{"compound": "NiGa2Se4", "space_group": "P-3m1, #164", "method": "r²SCAN+rVV10", "average volume of nickel atoms by Bader partitioning [Å3]": 11.5, "average volume of gallium atoms by Bader partitioning [Å3]": 14.7, "average volume of selenium atoms by Bader partitioning [Å3]": 29.2}